crystal, space group, method, remark, result
monoclinic AgZn5Al4, "C2/m, #12", r2SCAN meta-GGA, -, CIELAB lightness L* 91; colour parameter a* 2; b* (CIELAB color) 0.00; C* 2
tetragonal FeNi2Cu, "I4/mmm, #139", r2SCAN meta-GGA, -, iron site moment 3.12 μB; nickel site moment 0.66 μB; copper site moment 0.04 μB
BaCaN, R3m, r²SCAN+rVV10, -, g(EF) 0.33 per eV per atom
HoTe (100) [Fm-3m] on top of InP (110) [F-43m], -, r²SCAN+rVV10, this method failed a lab check: work of separation, ideal work of separation 1.09 J/m²